First-principles data

r²SCAN predicts that MoHf₃C₄ [R-3m] has a conventional cell volume (hexagonal axes) of 284.9 Å³ and a number of formula units Z of 3.